CeHf₇O₁₆ (P2), temperature: 300 / Boltzmann equation in PET-OMat, on a structure that the potential relaxed and DFT didn't / wave-like tunneling fraction of κL at room temperature from the Boltzmann transport equation with a machine learning potential: 10.72 % / fractional four-phonon scattering rate Γ4/Γ_tot of heat-carrying phonons at room temperature from the Boltzmann transport equation (BTE) using an ML interatomic potential: 4.5 % / MFP below which phonons contribute 50% of κ_lat at room temperature (ML potential, BTE): 34.8 nm / BTE-calculated a-axis lattice thermal conductivity κL at room temperature using a machine learning potential (MLP): 5.24 W/m-K / b-axis lattice thermal conductivity at room temperature (machine-learned interatomic potential, phonon BTE): 5.75 W/m-K / c-axis lattice thermal conductivity at room temperature from the Boltzmann transport equation with a machine-learned potential: 5.09 W/m-K